Simulation summary

Calculations on MgGa₂SnN₄ in Pmn2₁, #31 with r2SCAN meta-GGA yield a volume of the unit cell (Z = 2) of 201.4 Å³ and a volume per atom of 12.59 Å³.
Calculations on MnNiAl in P6₃/mmc, #194 with SevenNet-l3i5 (machine-learned potential) yield a volume of the unit cell (6 atoms) of 73.59 Å³.
Calculations on C₁₄H₁₉NO₃ in Cc, #9 with r2SCAN+rVV10 yield a volume of the unit cell of 1231 Å³ and a number of formula units Z of 4.
With r2SCAN meta-GGA, we obtain for NaSr2Fe2N3 in C2/c a volume of the unit cell (Z = 4) of 523.1 Å³ and a volume per atom of 16.35 Å³.
With HSE06 hybrid DFT, we obtain for In₆TeS₁₂ in R3̄, #148 (remark: doubtful: it relaxed to a cell whose proportions differ from the given one's by over 8%) a volume of the unit cell (hexagonal axes, 57 atoms) of 1422 Å³.
With r2SCAN+SOC, we obtain for Ti2AlN in P63/mmc a volume of the unit cell (8 atoms) of 104.5 Å³.
With r2SCAN meta-GGA, we obtain for Ca₄BiTe₂Br in Cmme, #67 a volume of the unit cell of 1036 Å³ and a number of formula units Z of 4.
With rev-vdW-DF2, we obtain for Hf₃S₄SeTe in P3m1, #156 a volume of the unit cell (Z = 1) of 212.1 Å³.
Calculations on Pb₃Cd₂S₃Te₂ in R3m, #160 with r2SCAN meta-GGA yield a volume of the unit cell (hexagonal axes, 30 atoms) of 811.4 Å³.
Calculations on Sc2CS in P3m1 with DFT-LDA yield a volume of the unit cell of 75.15 Å³, a number of formula units Z of 1 and a volume per atom of 18.79 Å³.
Calculations on V₅W₂ in R3̄m, #166 with PET-MAD-S 1.6 (machine-learned potential) yield a volume of the unit cell (hexagonal axes) of 299.2 Å³, a number of atoms in the cell of 21 and a volume per atom of 14.25 Å³.
Calculations on TlGaAlSb₃ in Imm2, #44 with SevenNet-0 (machine-learned potential) yield a volume of the unit cell (12 atoms) of 397.4 Å³ and a volume per atom of 33.12 Å³.